compound & space group & method & remark & result \\
\hline
C9H6CoN6O2 & C2/m & r²SCAN+rVV10 & - & field gradient Vzz (Co) 10.6 ×10²¹ V/m²; field gradient's asymmetry (Co) 0.51; quadrupole coupling size (Co) 108 MHz; highest NQR line (Co) 22.5 MHz; field gradient Vzz (O) -12.7 ×10²¹ V/m²; field gradient's asymmetry (O) 0.66 \\
hexagonal CrPdAs & No. 189 & r2SCAN meta-GGA & - & interband ε2 (3 eV) 12; interband ε2 (5 eV) 7.0 \\
monoclinic Cu₂CoF₆ & No. 9 & r²SCAN+U & - & gap slope with pressure -29.0 meV/GPa; computed gap slope with log volume 1.45 eV; computed least direct gap slope with log volume 1.40 eV; log moment slope with log volume 0.05; hydrostatic bulk modulus 49.8 GPa \\
orthorhombic Hf₆NbIr₅ & No. 65 & r2SCAN meta-GGA & - & states at the Fermi level 0.50 per eV per atom \\
monoclinic Sc₄SbTe₄ & No. 12 & r²SCAN+rVV10 & - & interband ε2 (3 eV) 10; interband ε2 (5 eV) 6.7 \\
Au(111)/AgInTe₂(110), lattice match 2 & - & r²SCAN+rVV10 & this method failed a lab check: work of separation & work of separation 0.962 J/m² \\
orthorhombic CsNaReH₉ & No. 62 & r2SCAN meta-GGA & - & nearest neighbours (Re–H) 1.66 Å; nearest neighbours (Na–H) 2.45 Å; nearest neighbours (Cs–H) 3.02 Å \\
LiGa(111)/Cu₂ZnGeS₄(001) & - & r²SCAN+rVV10 & - & shortest distance across 2.33 Å; interface dipole -1.05 eV \\
K3CeTb2S6 & C2/m & r²SCAN+rVV10 & 4f levels left out & energy above hull 4 meV/atom; density 4.02 g/cm³; net moment without the 4f moments of Tb 1 μB per formula unit \\
rhombohedral Hf₃V₈Mo & No. 160 & r2SCAN meta-GGA & - & electrons per atom (filled shells, Hf 5d) 3.1; band centre from the Fermi level (filled shells, Hf 5d) -1.30 eV; electrons per atom (filled shells, V 3d) 4.0; band centre from the Fermi level (filled shells, V 3d) -1.12 eV; electrons per atom (filled shells, Mo 4d) 5.3; band centre from the Fermi level (filled shells, Mo 4d) -1.53 eV \\
tetragonal Sc₅Au₄Zn & No. 123 & r2SCAN meta-GGA & - & mean Bader basin volume (Sc) 11.2 Å³; mean Bader basin volume (Au) 28.0 Å³; mean Bader basin volume (Zn) 23.7 Å³ \\
monoclinic Cs₂Sn₂BrCl₅ & No. 8 & r2SCAN meta-GGA & - & lowest optical phonon at the zone centre (negative if imaginary) -69.85 cm⁻¹; mean electronic relative permittivity 3.428; long-wavelength refractive index (mean over directions) 1.851 \\